intermetallic KIr2Cd3In6 in P6/mmm / r2SCAN / mass density 8.28 g/cm³ / cohesion energy 2.94 eV atom⁻¹ / electronic density of states at the Fermi level N(E_F) 0.41 per eV per atom
mercury tin fluoride (HgSnF8) in Cmmm / optB86b-vdW / computed energy band gap 1.18 eV
uranium oxide (UO3) in Pnma, treated as non-magnetic / r2SCAN / mass density 8.50 g/cm³ / cohesion energy 6.71 eV atom⁻¹ [experiment: UO3 (orthorhombic): density 7.29 g/cm³]
gallium arsenide (GaAs), -1% [110] uniaxial strain / WC / computed energy band gap 0.30 eV [experiment: unstrained GaAs (zincblende, F-43m): band gap 1.4 eV]
sodium tin nitride (NaSnN) in P63mc / rev-vdW-DF2 / heat of formation -0.16 eV atom⁻¹
Nb2Si in P-3m1 / r2SCAN / ⟨ρλ⟩ (orientational average) 12.31 10⁻¹⁶ Ω m² / basal-plane ρλ 11.04 10⁻¹⁶ Ω m² / (ρλ)_c 15.99 10⁻¹⁶ Ω m² / Hill-averaged Poisson ratio 0.366 / aggregate compressional wave velocity V_P 5.683 km s⁻¹ / S-wave velocity of the polycrystalline material 2.610 km s⁻¹
VLuAs2Cl2 in Pm, two-dimensional structure, thickness 1 layer / PBE+D3(BJ) / cleavage energy E_cl 0.34 J/m²
cesium magnesium scandium selenide (CsMgScSe3) in Cmcm / r²SCAN+rVV10 / mass density 4.22 g/cm³ / cohesion energy 4.21 eV atom⁻¹